Calculated properties

Calculations on ErTa3S6 [P6322, No. 182] with r²SCAN (remark: 4f moments left out) yield a magnetic moment of 0.00 μB per formula unit.

Calculations on Pd6Au5As [Immm, No. 71] with r²SCAN yield a magnetic moment of 0.00 μB per formula unit.

With GGA-PBE, we obtain for NiAsS [P213, No. 198] a magnetic moment of 0.00 μB per formula unit.

Calculations on Tl2ZnVF6 [Fm-3m] with r²SCAN+U yield a magnetic moment of 3.0 μB per formula unit.